1. Mg2HfTiN4 (space group P2/m): r²SCAN (remark: has imaginary modes) ε_∞ 8.73, index of refraction 2.95, birefringence 0.598, below-bandgap Fresnel reflectance 0.244, electronic polarizability volume 14.5 Å³ per formula unit, maximum polar LO phonon wavenumber 693 cm^-1
2. RbNa2BO3 (space group Pmmn): HSE ε_∞ 2.44, index of refraction 1.56, birefringence 0.047, below-bandgap Fresnel reflectance 0.048, electronic polarizability volume 7.37 Å³ per formula unit